Computed values

- AgAl5S8 (space group F-43m): r²SCAN effective e33 along the optimum direction 0.23 C m⁻², max. longitudinal piezo coefficient d 2.1 pC/N, maximum shear piezoelectric coefficient d 3.7 pC/N, absolute value of the hydrostatic piezoelectric charge coefficient 0.0 pC/N, longitudinal g_max 21.7 mV m/N, largest squared electromechanical coupling coefficient for thickness vibration 0.3 %
- Zn3Al2S6 (space group R3): r²SCAN effective e33 along the optimum direction 0.14 C m⁻², max. longitudinal piezo coefficient d 2.3 pC/N, maximum shear piezoelectric coefficient d 4.7 pC/N, absolute value of the hydrostatic piezoelectric charge coefficient 1.1 pC/N, longitudinal g_max 33.2 mV m/N, largest squared electromechanical coupling coefficient for thickness vibration 0.3 %
- BiHoNi (space group F-43m): r²SCAN effective e33 along the optimum direction 0.23 C m⁻², max. longitudinal piezo coefficient d 2.4 pC/N, maximum shear piezoelectric coefficient d 4.2 pC/N, absolute value of the hydrostatic piezoelectric charge coefficient 0.0 pC/N, longitudinal g_max 11.9 mV m/N, largest squared electromechanical coupling coefficient for thickness vibration 0.2 %
- δ-GaSe (space group P63mc): r2SCAN+rVV10 and r2SCAN effective e33 along the optimum direction 0.02 C m⁻², max. longitudinal piezo coefficient d 0.7 pC/N, maximum shear piezoelectric coefficient d 1.6 pC/N, absolute value of the hydrostatic piezoelectric charge coefficient 0.4 pC/N, longitudinal g_max 9.8 mV m/N, largest squared electromechanical coupling coefficient for thickness vibration 0.0 %